InAlN (In content 6.25%)/AlGaN (Al content 6.25%), coherently strained to (0001)-oriented GaN by HSE06 with spin–orbit coupling -> CBO (Al₀.₀₆₂₅Ga₀.₉₃₇₅N − In₀.₀₆₂₅Al₀.₉₃₇₅N) -0.899 eV, calculated band gap Eg of In₀.₀₆₂₅Al₀.₉₃₇₅N 4.718 eV, calculated band gap Eg of Al₀.₀₆₂₅Ga₀.₉₃₇₅N 3.346 eV